At the DFT (PBE) level, C15 GdFe₂ shows a spin moment at the Gd site of 7.30 μ_B and a spin moment at the Fe site of 2.08 μ_B.